Calculated properties

With r²SCAN+rVV10, we obtain for RbKLiI$_{3}$ [C2/m, #12] an E above hull of 69 meV/atom, an atomisation energy per atom of 2.82 eV per atom, a calculated density of 3.48 g cm⁻³ and an energy of formation including the spin-orbit interaction of -1.514 eV per atom.

With DFT (r2SCAN), we obtain for SrCaZn [I4mm, #107] an E above hull of 28 meV/atom, an atomisation energy per atom of 1.92 eV per atom and a calculated density of 3.18 g cm⁻³.